First-principles data

Formula  Space group  Functional  Result
InGaSb2  C222, #21  PBEsol  cell volume V 198.5 Å³; number of formula units Z 2
Li2CdGeO4  Pc, #7  r2SCAN  unit cell volume (Z = 2) 189.6 Å³
SrLuCuTe3  Cmcm, #63  r2SCAN  volume of the conventional unit cell (24 atoms) 700.6 Å³
Tl2FeF4  P4122, #91  PBE+U  cell volume V 565.3 Å³; number of atoms in the cell 28